Computed values

HfSn2N4 (P21/m); DFT (r2SCAN); mean distance from Hf to its 4 nearest neighbours 2.058 Å